Simulation summary

Cr2O3F (Imma) by r²SCAN+U -> color coordinate L* 42, CIE a* 1, CIELAB b* -8, C* value in CIELAB color space 8
Y2Al3Sn4 (Cmce) by r²SCAN -> color coordinate L* 85, CIE a* 0.00, CIELAB b* 0.00, C* value in CIELAB color space 0.00
BaCoSi2 (Pmmn) by r²SCAN -> color coordinate L* 73, CIE a* 4, CIELAB b* 11, C* value in CIELAB color space 12
Zr2Ti2GeSi (P4mm) by r²SCAN -> color coordinate L* 76, CIE a* 1, CIELAB b* 1, C* value in CIELAB color space 1
MgZr2Zn6 (P6/mmm) by r²SCAN -> color coordinate L* 78, CIE a* 2, CIELAB b* 0.00, C* value in CIELAB color space 2
Ni3PdTe8 (C2/m) by r²SCAN+rVV10 -> color coordinate L* 80, CIE a* -2, CIELAB b* 5, C* value in CIELAB color space 5
Hf2BN (Cmcm) by r²SCAN -> color coordinate L* 76, CIE a* 5, CIELAB b* 10, C* value in CIELAB color space 11
TaMo6 (C2/m) by r²SCAN -> color coordinate L* 81, CIE a* 1, CIELAB b* -1, C* value in CIELAB color space 2